Ba3In2As4 in C2/c; r²SCAN+rVV10; bulk over shear modulus: 1.92; longitudinal sound speed: 3.60 km/s; transverse sound speed: 2.00 km/s; mean sound speed: 2.22 km/s; Debye temperature: 208 K; minimum lattice thermal conductivity: 0.42 W/(m K)
Ta$_{4}$WSe$_{10}$ in No. 8; r²SCAN+rVV10; states at Fermi level with spin-orbit coupling: 0.24 per eV per atom
Ca$_{2}$Fe$_{2}$P$_{2}$N in No. 12; r2SCAN; nearest neighbours (Fe–N): 1.84 Å; nearest neighbours (Fe–P): 2.30 Å; nearest neighbours (Ca–N): 2.55 Å
CaV$_{2}$O$_{5}$ in No. 59, O 1s level, reference: IrO2, in space group 136; r2SCAN; initial state part of the shift: -0.95 eV; screening part of the shift: 1.20 eV